Q: What does r2SCAN meta-GGA give for Cd4Ta3SbO14 (space group R-3m)?
A: The conventional cell volume (hexagonal axes, 66 atoms) is 836.9 Å³.